Computed values

We ran r²SCAN+rVV10 on CaGeBr4 in C2/m and found that its electron effective mass is 0.53 m_e.
When CuSc2O4 in P-1 is calculated with r2SCAN, the formation energy is -2.86 eV/atom.
When Sr2La2MgRu3O12 in P1 is calculated with r2SCAN, the field gradient Vzz (Mg) is 0.08 ×10²¹ V/m², the field gradient's asymmetry (Mg) is 0.11, the quadrupole coupling size (Mg) is 0.366 MHz and the highest NQR line (Mg) is 0.109 MHz.
We ran PBEsol on FeNi2Se4 in C2/m (remark: doubtful: it relaxed to a cell whose proportions differ from the given one's by over 8%) and found that its lowest optical phonon at the zone centre (negative if imaginary) is 65.97 cm⁻¹.